Simulation summary

IrTa (space group Pmma)
functional: r2SCAN meta-GGA
energy above the ground-state hull: 10 meV atom⁻¹
cohesive energy of the solid: 8.18 eV atom⁻¹
Fermi-level density of states: 0.70 per eV per atom
bare linear specific-heat coefficient γ$_b$: 3.30 mJ/(mol K²)
ρ: 19.54 g/cm^3
SOC-corrected formation energy: -0.648 eV atom⁻¹

RuPdAg$_2$F$_8$ (space group P-1)
functional: r2SCAN meta-GGA
molar heat capacity at constant volume at 50 K: 84 J/(mol K)
molar heat capacity at constant volume at 100 K: 152 J/(mol K)
molar heat capacity at constant volume at 200 K: 226 J/(mol K)
molar heat capacity at constant volume at 298 K: 258 J/(mol K)
molar heat capacity at constant volume at 600 K: 287 J/(mol K)
molar heat capacity at constant volume at 1000 K: 295 J/(mol K)

RhIrPb$_2$N$_2$ (space group Pmmm)
functional: PBEsol+DMFT
electronic specific heat coefficient: 5.610 mJ/(mol K²)

PtRuP (space group F-43m), (110) surface, 3.9 Å film
functional: PBEsol+DMFT
electronic specific heat coefficient: 15.372 mJ/(mol K²)

Zr3NiCu2Al3 (space group P-62m)
functional: r2SCAN meta-GGA
energy above the ground-state hull: 0.0 meV atom⁻¹
cohesive energy of the solid: 5.05 eV atom⁻¹
Fermi-level density of states: 0.45 per eV per atom
bare linear specific-heat coefficient γ$_b$: 9.63 mJ/(mol K²)
ρ: 6.13 g/cm^3

CuPd$_6$Sc (space group P4/mmm)
functional: r2SCAN meta-GGA
energy above the ground-state hull: 33 meV atom⁻¹
cohesive energy of the solid: 4.52 eV atom⁻¹
Fermi-level density of states: 0.88 per eV per atom
bare linear specific-heat coefficient γ$_b$: 16.48 mJ/(mol K²)
ρ: 10.37 g/cm^3

Al$_2$AuIr$_2$FeTi$_2$ (space group P-4m2)
functional: r2SCAN meta-GGA
energy above the ground-state hull: 75 meV atom⁻¹
cohesive energy of the solid: 5.59 eV atom⁻¹
Fermi-level density of states: 0.46 per eV per atom
bare linear specific-heat coefficient γ$_b$: 8.64 mJ/(mol K²)
ρ: 11.32 g/cm^3
SOC-corrected formation energy: -0.725 eV atom⁻¹

SnY$_3$Se$_6$ (space group Cmc2$_1$)
functional: r2SCAN+rVV10
energy above the ground-state hull: 70 meV atom⁻¹
cohesive energy of the solid: 4.96 eV atom⁻¹
Fermi-level density of states: 0.16 per eV per atom
bare linear specific-heat coefficient γ$_b$: 3.7 mJ/(mol K²)
ρ: 5.39 g/cm^3
SOC-corrected formation energy: -1.686 eV atom⁻¹

Y2NiS (space group Cmcm)
functional: r2SCAN meta-GGA
energy above the ground-state hull: 11 meV atom⁻¹
cohesive energy of the solid: 5.29 eV atom⁻¹
Fermi-level density of states: 0.65 per eV per atom
bare linear specific-heat coefficient γ$_b$: 6.16 mJ/(mol K²)
ρ: 5.34 g/cm^3

AgCu$_7$ (space group Pmmm)
functional: r2SCAN meta-GGA
energy above the ground-state hull: 60 meV atom⁻¹
cohesive energy of the solid: 3.71 eV atom⁻¹
Fermi-level density of states: 0.28 per eV per atom
bare linear specific-heat coefficient γ$_b$: 5.28 mJ/(mol K²)
ρ: 9.39 g/cm^3

CsCaN$_3$O$_6$ (space group R3)
functional: r2SCAN meta-GGA
molar heat capacity at constant volume at 50 K: 69 J/(mol K)
molar heat capacity at constant volume at 100 K: 130 J/(mol K)
molar heat capacity at constant volume at 200 K: 176 J/(mol K)
molar heat capacity at constant volume at 298 K: 198 J/(mol K)
molar heat capacity at constant volume at 600 K: 236 J/(mol K)
molar heat capacity at constant volume at 1000 K: 257 J/(mol K)

Pd$_4$CaGe$_2$ (space group P4$_2$/mnm)
functional: r2SCAN meta-GGA
energy above the ground-state hull: 8 meV atom⁻¹
cohesive energy of the solid: 4.43 eV atom⁻¹
Fermi-level density of states: 0.53 per eV per atom
bare linear specific-heat coefficient γ$_b$: 8.75 mJ/(mol K²)
ρ: 8.44 g/cm^3

ZrNbSi$_2$Bi$_2$ (space group P4mm)
functional: PBEsol+DMFT
electronic specific heat coefficient: 4.314 mJ/(mol K²)

Sc3AsPO (space group P21/m)
functional: r2SCAN meta-GGA
energy above the ground-state hull: 103 meV atom⁻¹
cohesive energy of the solid: 5.61 eV atom⁻¹
Fermi-level density of states: 0.32 per eV per atom
bare linear specific-heat coefficient γ$_b$: 4.50 mJ/(mol K²)
ρ: 3.76 g/cm^3

Mo$_7$Hf (space group Im-3m)
functional: r2SCAN meta-GGA
energy above the ground-state hull: 37 meV atom⁻¹
cohesive energy of the solid: 5.75 eV atom⁻¹
Fermi-level density of states: 0.47 per eV per atom
bare linear specific-heat coefficient γ$_b$: 8.96 mJ/(mol K²)
ρ: 10.95 g/cm^3
SOC-corrected formation energy: -0.029 eV atom⁻¹

Bi3AsTe6 (space group R3m)
functional: r2SCAN+rVV10
molar heat capacity at constant volume at 50 K: 155 J/(mol K)
molar heat capacity at constant volume at 100 K: 218 J/(mol K)
molar heat capacity at constant volume at 200 K: 241 J/(mol K)
molar heat capacity at constant volume at 298 K: 245 J/(mol K)
molar heat capacity at constant volume at 600 K: 248 J/(mol K)
molar heat capacity at constant volume at 1000 K: 249 J/(mol K)